Formula & Space group & Case & Method & Remark & Result \\
\hline
TiMnCu$_4$In$_2$ & P4/mmm, tetragonal & - & r²SCAN & - & magnetic moment 0.5 μB per atom \\
amorphous Ge$_7$As$_{31}$Se$_{62}$ (at.%) & - & - & r2SCAN+rVV10 & a learned potential made the glass & density 4.29 g/cm³ \\
C13H8Br3NO & P-1 & - & r2SCAN+rVV10 shifted to the HSE06 gap & - & calculated onset above band gap 0.09 eV; onset of direct absorption at 10 per μm 3.00 eV; direct absorption at 589 nm 0.00 per μm; efficiency of an ideal solar cell 0.5 μm thick by direct absorption 4.9 % \\
Ce4Rh12Si & Im-3m & - & r²SCAN & - & interband ε2 (0.5 eV) 86; interband ε2 (0.75 eV) 44; interband ε2 (1 eV) 35; interband ε2 (1.25 eV) 31; interband ε2 (1.5 eV) 28; interband ε2 (2 eV) 20 \\
β-BaCu$_4$S$_3$(010)/TiO$_2$(101) [I4$_1$/amd] & - & - & r2SCAN+rVV10 & - & work of separation 0.927 J/m²; shortest distance across 2.59 Å; interface dipole -2.48 eV \\
Ga$_7$Al$_2$ & P-31m, trigonal & - & r²SCAN & - & states at the Fermi level per eV per atom of its element (Ga 4s) 0.12; states at the Fermi level per eV per atom of its element (Ga 4p) 0.23; states at the Fermi level per eV per atom of its element (Al 3p) 0.22 \\
Sc$_3$OCl$_7$ & P3m1, trigonal & - & r2SCAN+rVV10 & - & calculated band gap 3.9 eV \\
ScGe2Sb3Te8 & Cm & sheet, 1 layer & r2SCAN+rVV10 & - & cleavage energy 0.3 J/m² \\
FeNi$_9$Al$_2$ & P4/mmm, tetragonal & - & r²SCAN & - & states at the Fermi level 0.45 per eV per atom \\
Ba2YbPuO6 & C2/m & - & r²SCAN & - & energy above hull 0.0 meV/atom; cohesive energy 5.91 eV/atom; density 8.19 g/cm³ \\
2D heterostructure BiTeCl/WSe$_2$ & - & - & HSE06 with r2SCAN's spin-orbit shift & unreliable, as it has next to no gap & calculated lower sheet's gap 1.72 eV \\
MnTaO4 & C2/m & - & r2SCAN+U & - & electron effective mass 2.70 electron masses \\
CaRh4Bi12 & Im-3 & - & r2SCAN+rVV10 & - & interband ε2 (3 eV) 15; interband ε2 (5 eV) 6.2 \\
ScTlPo$_2$ & R-3m, rhombohedral & - & r2SCAN+rVV10 & - & electrons per atom (filled shells, Sc 3d) 1.7; band centre from the Fermi level (filled shells, Sc 3d) -2.81 eV; electrons per atom (filled shells, Tl 6s) 1.9; band centre from the Fermi level (filled shells, Tl 6s) -6.16 eV; electrons per atom (filled shells, Tl 6p) 1.1; band centre from the Fermi level (filled shells, Tl 6p) -5.08 eV \\
ordered AuMg$_{0.5}$Zn$_{0.5}$ & P4/mmm, tetragonal & - & r²SCAN & - & lowest optical phonon at the zone centre (negative if imaginary) 58.73 cm⁻¹ \\
C$_6$H$_6$N$_2$O$_4$S & P2$_1$, monoclinic & - & r2SCAN+rVV10 & - & shear modulus 7.3 GPa; Young's modulus 19.0 GPa; Poisson ratio 0.30; density 1.75 g/cm³; hydrostatic bulk modulus 14.4 GPa; universal anisotropy index 3.8 \\
CaPd4In6 & P-6m2 & - & r²SCAN & - & permittivity at 633 nm (ε1) -15; permittivity at 633 nm (ε2) 14 \\
Cu2MgSnS4 & I-4 & - & vdW-DF3-opt2 & - & volume 21 Å³ per atom \\
Sc$_4$GeTe$_4$ & C2/m, monoclinic & - & r²SCAN & - & density of states within about 0.4 eV of the Fermi level 0.123 states/eV per atom \\
FeMn3B2 & Fmm2 & - & HSE06 & - & lowest optical phonon at the zone centre (negative if imaginary) 93.34 cm⁻¹ \\
CaAu$_2$Zn$_2$ & I4/mmm, tetragonal & - & r²SCAN & - & calculated band gap with spin-orbit coupling 0.00 eV \\
ε-bismuth trioxide & - & holes & HSE06 + spin-orbit coupling & - & Seebeck coefficient at 900 K (doping 1e+18 per cm³) 728 μV/K; Seebeck coefficient at 900 K (doping 1e+19 per cm³) 530 μV/K; Seebeck coefficient at 900 K (doping 1e+20 per cm³) 336 μV/K; Seebeck coefficient at 900 K (doping 1e+21 per cm³) 164 μV/K \\
LaMgAg$_2$Au$_4$ & R-3m, rhombohedral & - & r²SCAN & - & calculated band gap with spin-orbit coupling 0.00 eV \\
ζ-niobia & - & Si at the Nb position (Si$_\text{Nb}$) & r2SCAN with HSE06 band edges & - & zero phonon line (electron capture at charge 0) 2.82 eV; relaxation energy (electron capture at charge 0) 0.85 eV; mean phonon energy (electron capture at charge 0) 63 meV; emission peak if radiative (electron capture at charge 0) 1.97 eV \\
NbRu2Al3 & P4/mmm & +2.25% shear strain between [001] and [100] & r²SCAN & - & density of states within about 0.2 eV of the Fermi level 0.665 states/eV per atom; energy relative to the unstrained cell 2.814 meV/atom; shear stress 2.799 GPa \\
Cs$_2$NpO$_2$Cl$_4$ (cesium neptunyl(VI) tetrachloride) & C2/m, monoclinic & - & r2SCAN+rVV10 & - & electron density of states mass 9.4 m_e; effective density of conduction states at 300 K 7.3e+20 per cm³; distance to the next conduction band of its spin 0.01 eV; distance to the conduction bottom of the other spin 0.45 eV; hole density of states mass 26 m_e; effective density of valence states at 300 K 3.3e+21 per cm³ \\
Mn$_3$Ni$_4$Ge$_4$ & Immm, orthorhombic & - & r²SCAN & - & site moments (Ni) 0.11 μB \\
amorphous HfO$_2$–ZrO$_2$–SiO$_2$ (67 mol% HfO$_2$, 20 mol% ZrO$_2$, 13 mol% SiO$_2$) & - & - & r2SCAN with HSE06's shift & a learned potential made the glass & calculated Tauc gap 5.405 eV; refractive index at 633 nm 2.043 \\
CaGe$_3$Br$_8$ & R-3m, rhombohedral & - & r2SCAN+rVV10 & - & calculated band gap 2.6 eV \\
titanite-type CaAlSiO$_4$F & - & B at the Si position (B$_\text{Si}$) & r2SCAN with HSE06 band edges & further charges may be stable & zero phonon line (electron capture at charge 0) 5.55 eV; relaxation energy (electron capture at charge 0) 1.48 eV; mean phonon energy (electron capture at charge 0) 78 meV; lower bound on the Huang Rhys factor (electron capture at charge 0) 19.0; classical barrier to nonradiative capture (electron capture at charge 0) 2.80 eV; emission peak if radiative (electron capture at charge 0) 4.07 eV \\
HfCu4Zn8 & I4/mmm & - & r²SCAN & - & formation energy -0.2 eV per atom \\
wolframite-type scandium orthotantalate & P2/c, monoclinic & O-site vacancy (V$_\text{O}$), at (x, y, z) = (0.28, 0.39, 0.06), Wyckoff 4g & HSE06 & further charges may be stable & emission width at 300 K (hole capture at charge +1) 0.71 eV \\